Simulation summary

* AgInSn₂Se₆ in C2/c, monoclinic: r2SCAN+rVV10 electrons per atom (filled shells, Ag 4d) 9.8, band centre from the valence band top (filled shells, Ag 4d) -3.32 eV, electrons per atom (filled shells, In 5s) 1.0, band centre from the valence band top (filled shells, In 5s) -6.23 eV, electrons per atom (filled shells, In 5p) 1.6, electrons per atom (filled shells, Sn 5s) 1.3
* PdCu₂Zn₈ in Imm2, orthorhombic: DFT-r2SCAN electrons per atom (filled shells, Pd 4d) 9.6, band centre from the Fermi level (filled shells, Pd 4d) -3.40 eV, electrons per atom (filled shells, Cu 3d) 9.8, band centre from the Fermi level (filled shells, Cu 3d) -3.35 eV, electrons per atom (filled shells, Zn 3d) 10, band centre from the Fermi level (filled shells, Zn 3d) -7.73 eV
* Hf₄BiSbAs₂ in P6̄m2, hexagonal: DFT-r2SCAN electrons per atom (filled shells, As 4p) 3.7, band centre from the Fermi level (filled shells, As 4p) -4.50 eV
* C₅H₉ClN₆O₂ in P2₁, monoclinic: r2SCAN+rVV10 electrons per atom (filled shells, C 2p) 2.5, band centre from the valence band top (filled shells, C 2p) -5.60 eV, electrons per atom (filled shells, H 1s) 0.6, band centre from the valence band top (filled shells, H 1s) -6.62 eV, electrons per atom (filled shells, O 2p) 4.1, band centre from the valence band top (filled shells, O 2p) -4.50 eV
* Sc2WC3 in Pbam: DFT-r2SCAN electrons per atom (filled shells, Sc 3d) 1.8, band centre from the Fermi level (filled shells, Sc 3d) -3.08 eV, electrons per atom (filled shells, W 5d) 4.7, band centre from the Fermi level (filled shells, W 5d) -4.22 eV, electrons per atom (filled shells, C 2p) 3.3, band centre from the Fermi level (filled shells, C 2p) -4.31 eV
* ScPt₂Sn in Fm3̄m, cubic: DFT-r2SCAN electrons per atom (filled shells, Sn 5p) 2.9, band centre from the Fermi level (filled shells, Sn 5p) -4.40 eV
* pseudowollastonite-type barium metagermanate: DFT-r2SCAN electrons per atom (filled shells, Ba 5p) 6.0, band centre from the valence band top (filled shells, Ba 5p) -9.74 eV, electrons per atom (filled shells, Ge 4s) 0.6, band centre from the valence band top (filled shells, Ge 4s) -6.99 eV, electrons per atom (filled shells, Ge 4p) 1.0, band centre from the valence band top (filled shells, Ge 4p) -3.29 eV
* La₂AuGe₃ in Imm2, orthorhombic: DFT-r2SCAN electrons per atom (filled shells, Ge 4s) 1.3, band centre from the Fermi level (filled shells, Ge 4s) -8.89 eV, electrons per atom (filled shells, Ge 4p) 2.9, band centre from the Fermi level (filled shells, Ge 4p) -3.06 eV
* BaRhIn₆ in P4/mmm, tetragonal: DFT-r2SCAN electrons per atom (filled shells, Ba 5p) 5.9, band centre from the Fermi level (filled shells, Ba 5p) -13.96 eV, electrons per atom (filled shells, Rh 4d) 8.5, band centre from the Fermi level (filled shells, Rh 4d) -2.02 eV, electrons per atom (filled shells, In 5s) 1.1, band centre from the Fermi level (filled shells, In 5s) -5.73 eV
* ethylenediammonium tetrachlorocadmate in P2₁/c, monoclinic: r2SCAN+rVV10 electrons per atom (filled shells, C 2p) 2.9, band centre from the valence band top (filled shells, C 2p) -5.27 eV, electrons per atom (filled shells, Cl 3p) 5.7, band centre from the valence band top (filled shells, Cl 3p) -1.23 eV
* GaGeAsSe in P3m1, trigonal: r2SCAN+rVV10 electrons per atom (filled shells, As 4s) 1.7, band centre from the valence band top (filled shells, As 4s) -10.74 eV, electrons per atom (filled shells, As 4p) 3.4, band centre from the valence band top (filled shells, As 4p) -3.21 eV, electrons per atom (filled shells, Se 4p) 4.4, band centre from the valence band top (filled shells, Se 4p) -3.98 eV
* Mg₃BiSb in P3m1, trigonal: r2SCAN+rVV10 electrons per atom (filled shells, Bi 6s) 1.9, band centre from the valence band top (filled shells, Bi 6s) -10.96 eV, electrons per atom (filled shells, Bi 6p) 4.9, band centre from the valence band top (filled shells, Bi 6p) -2.37 eV, electrons per atom (filled shells, Sb 5s) 1.8, band centre from the valence band top (filled shells, Sb 5s) -9.54 eV
* Sr₅FeTi₄O₁₅ in C2/m, monoclinic: r2SCAN+U electrons per atom (filled shells, Fe 3d) 5.6, band centre from the valence band top (filled shells, Fe 3d) -5.67 eV, electrons per atom (filled shells, Ti 3d) 1.9, band centre from the valence band top (filled shells, Ti 3d) -3.41 eV, electrons per atom (filled shells, O 2p) 5.1, band centre from the valence band top (filled shells, O 2p) -2.35 eV
* Y2ZnTe in Cmcm: r2SCAN+rVV10 electrons per atom (filled shells, Y 4d) 2.3, band centre from the Fermi level (filled shells, Y 4d) -2.05 eV, electrons per atom (filled shells, Zn 3d) 9.9, band centre from the Fermi level (filled shells, Zn 3d) -7.04 eV, electrons per atom (filled shells, Te 5s) 1.6, band centre from the Fermi level (filled shells, Te 5s) -12.35 eV
* CaLaZnSn in F-43m: DFT-r2SCAN electrons per atom (filled shells, Sn 5s) 1.5, band centre from the Fermi level (filled shells, Sn 5s) -7.48 eV, electrons per atom (filled shells, Sn 5p) 3.4, band centre from the Fermi level (filled shells, Sn 5p) -2.02 eV
* InSb₄Te₇ in P3̄m1, trigonal: r2SCAN+rVV10 electrons per atom (filled shells, In 5s) 1.4, band centre from the Fermi level (filled shells, In 5s) -4.79 eV, electrons per atom (filled shells, In 5p) 1.6, electrons per atom (filled shells, Sb 5s) 1.9, band centre from the Fermi level (filled shells, Sb 5s) -9.17 eV, electrons per atom (filled shells, Sb 5p) 2.8
* LaAu12Al6 in R-3m: DFT-r2SCAN electrons per atom (filled shells, Al 3p) 2.4, band centre from the Fermi level (filled shells, Al 3p) -4.28 eV
* Ca2ZrIr3 in P63/mmc: DFT-r2SCAN electrons per atom (filled shells, Zr 4d) 3.1, band centre from the Fermi level (filled shells, Zr 4d) -2.62 eV, electrons per atom (filled shells, Ir 5d) 8.2, band centre from the Fermi level (filled shells, Ir 5d) -2.52 eV
* NaLa₂PtO₆ in P2₁/c, monoclinic: DFT-r2SCAN electrons per atom (filled shells, O 2p) 4.8, band centre from the Fermi level (filled shells, O 2p) -2.55 eV
* Ta₃WMn₄ in Pmmm, orthorhombic: DFT-r2SCAN electrons per atom (filled shells, Ta 5d) 4.0, band centre from the Fermi level (filled shells, Ta 5d) -3.22 eV, electrons per atom (filled shells, W 5d) 4.9, band centre from the Fermi level (filled shells, W 5d) -3.55 eV, electrons per atom (filled shells, Mn 3d) 5.9, band centre from the Fermi level (filled shells, Mn 3d) -2.36 eV
* VRh₄Pt in Cmmm, orthorhombic: DFT-r2SCAN electrons per atom (filled shells, V 3d) 3.7, band centre from the Fermi level (filled shells, V 3d) -2.50 eV, electrons per atom (filled shells, Rh 4d) 8.2, band centre from the Fermi level (filled shells, Rh 4d) -2.99 eV, electrons per atom (filled shells, Pt 5d) 8.8, band centre from the Fermi level (filled shells, Pt 5d) -4.45 eV
* SrAgCl₄ in Pmmn, orthorhombic: r2SCAN+rVV10 electrons per atom (filled shells, Ag 4d) 9.5, band centre from the Fermi level (filled shells, Ag 4d) -3.31 eV, electrons per atom (filled shells, Cl 3p) 5.6, band centre from the Fermi level (filled shells, Cl 3p) -2.04 eV
* Ag₅Sb in Cmmm, orthorhombic: DFT-r2SCAN electrons per atom (filled shells, Ag 4d) 9.9, band centre from the Fermi level (filled shells, Ag 4d) -4.79 eV, electrons per atom (filled shells, Sb 5s) 1.8, band centre from the Fermi level (filled shells, Sb 5s) -9.40 eV, electrons per atom (filled shells, Sb 5p) 3.9, band centre from the Fermi level (filled shells, Sb 5p) -3.39 eV
* CsV₂WO₈ in P3̄m1, trigonal: r2SCAN+U electrons per atom (filled shells, O 2p) 4.8, band centre from the Fermi level (filled shells, O 2p) -4.76 eV
* K₂U₃Te₄O₁₈ in P1̄, triclinic: DFT-r2SCAN electrons per atom (filled shells, K 3p) 6.0, band centre from the valence band top (filled shells, K 3p) -11.24 eV, electrons per atom (filled shells, U 6d) 1.7, band centre from the valence band top (filled shells, U 6d) -3.41 eV, electrons per atom (filled shells, U 5f) 2.5, band centre from the valence band top (filled shells, U 5f) -1.90 eV
* CaYRh4 in F-43m: DFT-r2SCAN electrons per atom (filled shells, Y 4d) 2.0, band centre from the Fermi level (filled shells, Y 4d) -2.33 eV, electrons per atom (filled shells, Rh 4d) 8.4, band centre from the Fermi level (filled shells, Rh 4d) -2.35 eV
* V₂Co₂GaSb in I4̄2d, tetragonal: DFT-r2SCAN electrons per atom (filled shells, V 3d) 3.9, band centre from the valence band top (filled shells, V 3d) -1.41 eV, electrons per atom (filled shells, Co 3d) 8.0, band centre from the valence band top (filled shells, Co 3d) -1.68 eV, electrons per atom (filled shells, Ga 4s) 1.3, band centre from the valence band top (filled shells, Ga 4s) -6.45 eV
* thorium monosulphide in Fm3̄m, cubic: DFT-r2SCAN electrons per atom (filled shells, Th 6d) 2.7, electrons per atom (filled shells, Th 5f) 0.7, band centre from the Fermi level (filled shells, Th 5f) -2.05 eV, electrons per atom (filled shells, S 3p) 4.2, band centre from the Fermi level (filled shells, S 3p) -5.41 eV
* Ti₃TaNb₄ in Immm, orthorhombic: DFT-r2SCAN electrons per atom (filled shells, Ti 3d) 2.8, band centre from the Fermi level (filled shells, Ti 3d) -1.21 eV, electrons per atom (filled shells, Ta 5d) 4.0, band centre from the Fermi level (filled shells, Ta 5d) -1.58 eV, electrons per atom (filled shells, Nb 4d) 4.4, band centre from the Fermi level (filled shells, Nb 4d) -1.65 eV
* Y2RuGeSi in C2/m: DFT-r2SCAN electrons per atom (filled shells, Ge 4p) 3.0, band centre from the Fermi level (filled shells, Ge 4p) -2.60 eV, electrons per atom (filled shells, Si 3p) 2.8, band centre from the Fermi level (filled shells, Si 3p) -3.35 eV
* C18H18CuN8O16 in P-1: r2SCAN+rVV10 electrons per atom (filled shells, N 2p) 2.1, band centre from the valence band top (filled shells, N 2p) -7.15 eV, electrons per atom (filled shells, H 1s) 0.6, band centre from the valence band top (filled shells, H 1s) -5.40 eV
* FeGeS in P21/c: DFT-r2SCAN electrons per atom (filled shells, Fe 3d) 7.0, band centre from the valence band top (filled shells, Fe 3d) -1.40 eV, electrons per atom (filled shells, Ge 4s) 1.6, band centre from the valence band top (filled shells, Ge 4s) -7.92 eV, electrons per atom (filled shells, Ge 4p) 2.5, band centre from the valence band top (filled shells, Ge 4p) -3.45 eV